Task: estimate the derived from VASP (r2SCAN) and from the RPA on formation and cohesion (on r2SCAN's orbitals) result for NbAg2 [P6/mmm].
Answer: absolute deviation of the functional's formation energy E_f from the RPA value 0.022 eV per atom